First-principles data

Cr<sub>3</sub>CN<sub>2</sub> (space group P-6m2, hexagonal); r2SCAN; unit-cell volume: 48.12 Å³; number of formula units Z: 1
Zr<sub>2</sub>NbVO<sub>8</sub>F<sub>2</sub> (space group Cm, monoclinic); PBEsol; unit-cell volume: 393.0 Å³; number of atoms in the cell: 28
chromium borate (CrBO<sub>3</sub>) (space group C2/m, monoclinic); PBE; unit-cell volume (Z = 8): 352.4 Å³; volume per atom: 8.810 Å³
Ga<sub>4</sub>Sb<sub>3</sub>As (space group P-43m, cubic); PBE; unit-cell volume: 227.2 Å³; number of formula units Z: 1